Simulation summary

According to DFT (PBEsol), monoclinic In₃Al₂GaN₆ [C2/m] has a lowest zone-center optical phonon frequency (negative if imaginary) of 132.9 cm⁻¹. According to DFT (PBEsol), HgBe5S3Se3 [P3m1] has a lowest zone-center optical phonon frequency (negative if imaginary) of 28.13 cm⁻¹, a relative permittivity ε_r (electronic contribution, averaged over directions) of 6.467 and a long-wavelength index of refraction (isotropic average) of 2.543. According to DFT (PBEsol), orthorhombic ordered Cd₀.₂₅Hg₀.₇₅S₀.₂₅Te₀.₇₅ [Amm2] (+0.8% biaxial strain in the (001) plane) has a lowest zone-center optical phonon frequency (negative if imaginary) of 15.01 cm⁻¹. At the DFT (r2SCAN) level, monoclinic AgC₅N₆H₃ [P2₁/c] shows a lowest zone-center optical phonon frequency (negative if imaginary) of 16.93 cm⁻¹, a relative permittivity ε_r (electronic contribution, averaged over directions) of 3.559 and a long-wavelength index of refraction (isotropic average) of 1.887. At the rVV10 level, InSb3Se2Te4 [R3m] (on the lattice of BiSb3Se2Te4) shows a lowest zone-center optical phonon frequency (negative if imaginary) of 14.35 cm⁻¹. According to DFT (PBEsol), rhombohedral CrMo₃Ru₂ [R3̄m] (+2.4% biaxial strain in the (11-20) plane) has a lowest zone-center optical phonon frequency (negative if imaginary) of 68.30 cm⁻¹. At the SevenNet-l3i5 (machine-learned potential) level, tetragonal CaPdAlSi₂ [I4̄m2] (+3.6% biaxial strain in the (100) plane) shows a lowest zone-center optical phonon frequency (negative if imaginary) of -49.77 cm⁻¹. According to HSE06+D3(BJ), monoclinic CdSbO₂F [P2₁/m] (-0.5% biaxial strain in the (100) plane) has a lowest zone-center optical phonon frequency (negative if imaginary) of 13.39 cm⁻¹.